| Compound | Symmetry | System | lab value | Method | Remark | Result |
|---|---|---|---|---|---|---|
| TiW<sub>2</sub>Al<sub>5</sub> | P4/mmm | - | - | optB88-vdW | - | average volume per atom 15 A^3/atom |
| Ba<sub>2</sub>Ag<sub>2</sub>TeSe<sub>2</sub> | C2/m | - | - | HSE | - | theoretical VBM–CBM gap 1.7 eV |
| Rb<sub>5</sub>SiO<sub>4</sub>(OH) | C2/m | holes | - | r2SCAN+SOC | The holes are so heavy that they may hop rather than move in bands, which the calculation assumes | thermopower at 300 K for a doping level of 1e+18 cm⁻³ 768 μV K⁻¹; thermopower at 300 K for a doping level of 1e+19 cm⁻³ 569 μV K⁻¹; thermopower at 300 K for a doping level of 1e+20 cm⁻³ 371 μV K⁻¹; thermopower at 300 K for a doping level of 1e+21 cm⁻³ 172 μV K⁻¹ |
| orthorhombic Ga2ThBr6 | Pnnm, no. 58 | - | - | r2SCAN+rVV10 | - | effective hole mass parallel to b 0.46 m0; hole effective mass along the c axis 0.70 m0; m<sub>h</sub>* (∥ a) 1.3 m0 |
| Sn<sub>2</sub>TiS<sub>4</sub>Te<sub>2</sub> | C2/m | - | - | rMS-RPBEl | - | D(E) averaged from about 0.4 eV below to about 0.4 eV above E<sub>F</sub> 0.197 states/eV per atom |
| Lu<sub>3</sub>TaO<sub>7</sub> | Pnma | - | - | r²SCAN | - | density of states effective mass for electrons 9.1 m0; conduction-band effective DOS at 300 K 6.9e+20 per cm³; ΔE to next CB 0.00 eV; effective hole mass 2.3 m0; valence band DOS mass 4.0 m0; hole effective density of states (Nv) at 300 K 2e+20 per cm³ |
| Ce<sub>2</sub>PdCuSb<sub>4</sub> | P-4m2 | - | - | r2SCAN+rVV10 | - | resistivity–mean free path product along the worst axis 44.3 ×10⁻¹⁶ Ω m² |
| MgPd6Au2 | C2/m | - | - | r²SCAN | - | interband ε<sub>2</sub> averaged over 800–2500 nm 47 |
| Tl<sub>2</sub>CdSnTe<sub>4</sub> | I-42m | - | - | r²SCAN | - | Kurtz–Perry effective second-harmonic generation coefficient d<sub>KP</sub> 71.4 pm/V; largest second-harmonic generation d coefficient for all-parallel polarisations 97.6 pm/V; Miller coefficient 0.058 pm/V |
| Hf<sub>2</sub>CoGe | Amm2 | - | - | r²SCAN | - | formation energy -0.6 eV atom⁻¹ |
| a-Ge<sub>40</sub>Sb<sub>13</sub>Se<sub>24</sub>S<sub>23</sub> (at.%) | - | - | - | r2SCAN with HSE06's shift | a learned potential made the glass | index of refraction at 1550 nm 3.484 |
| AgCd<sub>2</sub>AlS<sub>4</sub> | I-42m | - | - | r2SCAN+rVV10 | - | magnetization M 0.0 μ_B/atom |
| Hg<sub>2</sub>Te<sub>2</sub>O<sub>7</sub> | C2/c | - | - | r²SCAN | - | shear modulus G 36 GPa; Young's modulus E 94 GPa |
| thiospinel iron thioindate | - | - | density = 4.59 g/cm³ (indite) | r²SCAN | - | shear modulus G 30.3 GPa; Young's modulus E 80.3 GPa; Poisson's coefficient ν 0.33; density ρ 4.56 g/cm^3; bulk modulus 77.1 GPa; universal elastic anisotropy (A<sub>U</sub>) 0.91 |
| TiTcO<sub>4</sub> | I4<sub>1</sub>md | start: r²SCAN | - | spin-polarised G0W0@r2SCAN (with PBEsol+U's spin-orbit coupling added) | - | conduction band edge spin splitting (r2SCAN+G0W0 with SOC) 0.00 eV; position of the lowest empty d state relative to the CBM from r²SCAN-based G₀W₀ with spin-orbit coupling 0.00 eV |
| TaRuAs | F-43m | - | - | r²SCAN | - | gravimetric heat capacity at constant volume (298 K) 0.195 J/(g K) |
| LiGeBO<sub>4</sub> | I-4 | Al<sub>Ge</sub> center | - | r2SCAN with HSE06 band edges | further charges may be stable | emission linewidth at 300 K for electron capture by the 0 charge state 0.88 eV |
| Ni<sub>3</sub>Sb/a-Al<sub>2</sub>O<sub>3</sub> | - | - | - | r2SCAN with HSE06 band edges | a learned potential made the glass; doubtful | p-type barrier height 4.02 eV |
| RbPuGeTe<sub>3</sub> | P2<sub>1</sub>/m | - | - | r2SCAN+rVV10 | - | magnetic moment at the Pu site 4.95 Bohr magnetons |
| hafnon (hafnium orthosilicate) | - | V<sub>O</sub>-Y<sub>Hf</sub> associate | - | HSE | - | metastable charge-state transition level (+/0) referenced to the VBM 3.89 eV; metastable charge-state transition level (+/0) under the CBM 3.35 eV; metastable charge-state transition level (0/-) referenced to the VBM 3.42 eV; metastable charge-state transition level (0/-) under the CBM 3.82 eV |
| Bi2MnPtO8 | Cmmm | - | - | r²SCAN | - | unscreened plasma frequency 2.39 eV; rms band velocity at the Fermi level 3.50 ×10⁵ m/s; ρ<sub>0</sub> × λ 33.7 ×10⁻¹⁶ Ω m²; ω<sub>p</sub>,min 1.88 eV; largest principal plasma frequency 3.13 eV; resistivity scaling figure of merit ρλ for the best axis 20.9 ×10⁻¹⁶ Ω m² |
| Ag<sub>3</sub>AuIn<sub>8</sub> | Pm-3m | - | - | r²SCAN | - | stiffness matrix element C<sub>11</sub> 76.7 GPa; stiffness matrix element C<sub>12</sub> 47.7 GPa; stiffness matrix element C<sub>44</sub> 23.3 GPa |
| a-C<sub>62</sub>H<sub>21</sub>Si<sub>17</sub> (ρ = 2.788 g/cm³) | - | - | - | r2SCAN+rVV10 | a learned potential made the glass; the glass is under strong stress; this method failed its lab check; its conductivities tend to be low | Allen–Feldman (AF) thermal conductivity at T = 300 K 1.22 W/(m K); coefficient of thermal diffusivity at 300 K 0.571 mm²/s |
| Sc<sub>2</sub>ZrSnN | P4/mmm | - | - | r²SCAN | - | magnitude of C<sub>Q</sub>(Zr) 72.7 MHz; highest Zr NQR frequency 21.8 MHz; V<sub>zz</sub>(Sn) 1.87 ×10²¹ V/m²; Sn-site field-gradient asymmetry parameter 0.00; V<sub>zz</sub>(N) -0.07 ×10²¹ V/m²; N-site field-gradient asymmetry parameter 0.00 |
| Ag6SnTe4 | Fmm2 | - | - | r2SCAN+rVV10 | - | ⟨V<sub>Bader</sub>⟩(Ag) 20.0 Å³; ⟨V<sub>Bader</sub>⟩(Sn) 25.9 Å³; ⟨V<sub>Bader</sub>⟩(Te) 32.4 Å³ |
| LiUCl<sub>4</sub> | I4<sub>1</sub>/a | - | - | r2SCAN+U shifted to the HSE06 gap | - | static index of refraction (electronic only) 1.83; high-frequency dielectric constant ε<sub>∞</sub> 3.36; index of refraction at 589 nm 1.87; birefringence in the long-wavelength limit 0.030; birefringence at 589 nm 0.036; V-number 28 |
| Bi<sub>2</sub>AlSe<sub>2</sub>BrCl<sub>4</sub> | P-1 | - | - | HSE | - | theoretical VBM–CBM gap 1.8 eV |
| I4/mmm Ca<sub>4</sub>As<sub>2</sub>O (001) with a P4/mmm CoPt (101) overlayer | - | - | - | r2SCAN+rVV10 | - | d<sub>min</sub> (film–substrate) 2.65 Å; interface dipole 2.49 eV |
| Cd<sub>2</sub>CoSn | P6<sub>3</sub>/mmc | - | - | SevenNet-l3i5 (machine-learned potential) | - | elastic stiffness coefficient c<sub>44</sub> 14.48 GPa; VRH Poisson's ratio 0.406; longitudinal sound velocity v<sub>l</sub> (polycrystalline) 3.318 km/s; polycrystalline transverse sound velocity 1.321 km/s; Debye characteristic temperature from elastic data 167.1 K |
| HfZrMoAu | P4mm | - | - | r²SCAN | - | R at λ = 450 nm 50 %; R at λ = 550 nm 50 %; R at λ = 633 nm 50 %; R at λ = 650 nm 50 % |
| Ca3N2 | R-3c | N vacancy | - | r2SCAN with HSE06 band edges | further charges may be stable | free-to-bound emission linewidth at 300 K (hole capture in charge state +1) 0.32 eV |
| AgBi<sub>3</sub>O<sub>2</sub>(PO<sub>4</sub>)<sub>2</sub> | P1 | Ag<sub>i</sub> center, at the chemical potentials of the host's decomposition phases | - | r2SCAN with HSE06 band edges | - | ΔE<sub>f</sub>(q = +1) with the Fermi energy at the VBM 0.17 eV; ΔE<sub>f</sub>(q = 0) with the Fermi energy at the VBM 2.60 eV; ΔE<sub>f</sub>(q = -1) with the Fermi energy at the VBM 5.09 eV |